At the Exact exchange alone, on PBE+U's orbitals level, RbPdF3 (Pm-3m) (u change: 4.0) shows an EXX-only nearest-neighbour exchange constant (J > 0 antiferromagnetic) of 1.84 meV.